{"compound": "L12 Ni3Ge", "method": "r²SCAN", "G [GPa]": 99, "Young's modulus [GPa]": 257}